{"compound": "ZrTaC2", "space_group": "P4mm", "method": "optB88-vdW", "density of states within about 0.4 eV of the Fermi energy [states/eV per atom]": 0.280}
{"compound": "Nb2MoIr", "space_group": "P4/mmm", "method": "r2SCAN", "free-carrier plasma energy without interband screening [eV]": 5.09, "minimum principal-axis bare plasma energy ħω_p,min [eV]": 5.02, "lowest plasmon frequency [eV]": 11.78, "−ε′/ε″ (633 nm)": 0.29, "solar-weighted absorptance of an optically thick sample [%]": 34, "visible light transmission (VLT) through a 10 nm film [%]": 14}
{"compound": "Ba3BiO", "space_group": "Pm-3m", "system": "In_Bi, 1 in 8", "method": "vdW-DF3-opt2", "remark": "doubtful: it includes the strain energy of another functional's geometry", "substitution energy E_sub [eV]": 0.8}
{"compound": "Ca2Mg2As2O", "space_group": "I4/mmm", "method": "r2SCAN", "centroid of the Ca-projected phonon DOS [cm⁻¹]": 185, "centroid of the Mg-projected phonon DOS [cm⁻¹]": 257, "centroid of the As-projected phonon DOS [cm⁻¹]": 148, "centroid of the O-projected phonon DOS [cm⁻¹]": 367}
{"compound": "MgHg2Te3", "space_group": "P3m1", "system": "neutral v_Mg (site 1 of 2), 48-atom cell", "method": "PBEsol", "remark": "doubtful", "total spin moment ms of the cell [μB]": 0.390, "largest local magnetic moment (spin contribution) [μB]": 0.036}
{"compound": "TiSi4TaC6", "space_group": "P3m1", "method": "PBEsol", "frequency of the lowest Γ-point optical mode (negative values denote imaginary frequencies) [cm⁻¹]": 54.19}
{"compound": "ZnMoO4", "space_group": "P2/c", "system": "+3% uniaxial strain along [001]", "method": "r2SCAN", "frequency of the lowest Γ-point optical mode (negative values denote imaginary frequencies) [cm⁻¹]": 82.10}
{"compound": "BaCoNb2O8", "space_group": "P-1", "system": "at 300 K", "method": "r²SCAN+U", "median mean free path of heat carriers [nm]": 5.1, "median group velocity of heat-carrying phonons [km/s]": 2.2, "median lifetime of the phonons responsible for heat conduction [ps]": 2.7}
{"compound": "ScNi3Si2", "space_group": "P6/mmm", "method": "MACE-MPA-0 (machine-learned potential)", "frequency of the lowest Γ-point optical mode (negative values denote imaginary frequencies) [cm⁻¹]": 51.88}
{"compound": "FeCoNi4", "space_group": "Pmm2", "method": "PBEsol", "mean atomic volume [A^3/atom]": 11}
{"compound": "UOS (uranium oxysulphide)", "space_group": "P4/nmm", "system": "Cl_S, 1 in 8", "method": "PBEsol", "substitution energy E_sub [eV]": 0.0}
{"compound": "Au3CuIn", "space_group": "P3m1", "method": "optB86b-vdW", "remark": "doubtful: it includes the strain energy of another functional's geometry", "ΔEf [eV atom⁻¹]": 0.0}
{"compound": "LaMn10Si2", "space_group": "C2", "method": "r2SCAN", "ΔEf [eV atom⁻¹]": -0.2}
{"compound": "MgGe2O5", "space_group": "P-1", "system": "Al on Ge's site, site 1b at 0 0 0.5", "method": "HSE06", "remark": "further charges may be stable", "(-/0) thermodynamic transition level above the valence band edge [eV]": 1.10, "(-/0) thermodynamic transition level below the conduction band edge [eV]": 3.56}
{"compound": "D88 pentatitanium trisilicide", "system": "C_Si, 5.56% C", "method": "HSE06", "density of states within about 0.4 eV of the Fermi energy [states/eV per atom]": 0.415}
{"compound": "Sn5O6", "space_group": "P21/c", "method": "r²SCAN and r²SCAN+rVV10", "high-frequency dielectric constant ε∞": 6.03, "ε_ion": 5.51, "index of refraction": 2.46, "birefringence δ": 0.149, "normal-incidence reflectivity from ε∞": 0.177, "electronic polarizability volume [Å³ per formula unit]": 28.3}
{"compound": "SrAl4Sb2O12", "space_group": "I4/m", "system": "holes", "method": "r²SCAN with spin–orbit coupling", "peak thermoelectric power factor per relaxation time at 300 K [×10¹⁰ W/(m K² s)]": 5.3, "peak thermoelectric power factor per relaxation time at 600 K [×10¹⁰ W/(m K² s)]": 10, "peak thermoelectric power factor per relaxation time at 900 K [×10¹⁰ W/(m K² s)]": 13}
{"compound": "Gd2SiO4Te", "space_group": "Pbcm", "method": "r2SCAN", "constant-volume specific heat capacity at 298 K [J/(g K)]": 0.287}
{"compound": "AuSn4(010)/monoclinic ZrO2(11-1)", "method": "r²SCAN+rVV10", "shortest nearest-neighbour distance across the interface [Å]": 2.13, "dipole potential step across the interface [eV]": 0.503}
{"compound": "SrRhSi2", "space_group": "R-3m", "method": "r2SCAN", "Drude plasma energy ħΩ_p [eV]": 4.42, "rms electron group velocity at EF [×10⁵ m/s]": 4.98, "interconnect figure of merit ρλ [×10⁻¹⁶ Ω m²]": 13.9, "minimum plasma frequency [eV]": 2.64, "maximum plasma frequency [eV]": 5.08, "ρλ product along the best axis [×10⁻¹⁶ Ω m²]": 11.2}
{"compound": "Na3Ca3GaP4", "space_group": "P63mc", "method": "r2SCAN", "rms vibrational amplitude of sodium in the c direction at 298 K [Å]": 0.167, "rms displacement of Na perpendicular to c at 298 K [Å]": 0.138, "rms vibrational amplitude of calcium in the c direction at 298 K [Å]": 0.099, "rms displacement of Ca perpendicular to c at 298 K [Å]": 0.112, "rms vibrational amplitude of gallium in the c direction at 298 K [Å]": 0.097, "rms displacement of Ga perpendicular to c at 298 K [Å]": 0.088}
{"compound": "1T-niobium(IV) telluride", "system": "+2.25% uniaxial strain along [11-20], other dimensions held", "method": "optB86b-vdW", "density of states within about 0.2 eV of the Fermi energy [states/eV per atom]": 0.697, "average electron speed at the Fermi level [10⁵ m/s]": 4.180, "strain-induced change in total energy [meV/atom]": 4.133, "uniaxial normal stress (compression negative) [GPa]": 2.313}
{"compound": "KTlTcCl6", "space_group": "P-31c", "method": "r²SCAN+rVV10", "maximum sphere-projected spin moment [μB]": 2.05}
{"compound": "KNa4CuO2S", "space_group": "P4/mmm", "method": "r2SCAN", "sulfur 3p occupation number per atom": 5.4, "S 3p-band center vs. VBM (occupied states) [eV]": -1.30}